DFT results

We ran MACE-MPA-0 (machine-learned potential) on cubic HfCu4Ga (space group F-43m, cubic) and found that its frequency of the lowest Γ-point optical mode (negative values denote imaginary frequencies) is 70.89 cm-1.
When PbCrF6 (space group R-3m) is calculated with MACE-MPA-0 (machine-learned potential), the frequency of the lowest Γ-point optical mode (negative values denote imaginary frequencies) is -76.92 cm-1.
We ran PET-MAD-S 1.6 (machine-learned potential) on tetragonal Cs2MgGeS4 (space group I-42m, tetragonal) and found that its frequency of the lowest Γ-point optical mode (negative values denote imaginary frequencies) is 37.07 cm-1.
We ran PET-OMAD-S (machine-learned potential) on orthorhombic Ca3YTe4 (space group Cmmm, orthorhombic) and found that its frequency of the lowest Γ-point optical mode (negative values denote imaginary frequencies) is 54.95 cm-1.
We ran HSE06 hybrid DFT on tetragonal LiMgLaPd2 (space group I-4m2, tetragonal) (uniaxially strained by -0.8% along [100]) and found that its frequency of the lowest Γ-point optical mode (negative values denote imaginary frequencies) is 80.35 cm-1.
When Ba2SrNBi (space group P4/mmm) is calculated with optPBE-vdW, the frequency of the lowest Γ-point optical mode (negative values denote imaginary frequencies) is 16.40 cm-1.
When orthorhombic OsP4 (space group C222_1, orthorhombic) (in the unit cell of FeP4) is calculated with SevenNet-0 (machine-learned potential), the frequency of the lowest Γ-point optical mode (negative values denote imaginary frequencies) is 28.78 cm-1.
We ran r2SCAN meta-GGA on Zn5SeTe4 (space group Imm2) and found that its frequency of the lowest Γ-point optical mode (negative values denote imaginary frequencies) is 44.84 cm-1.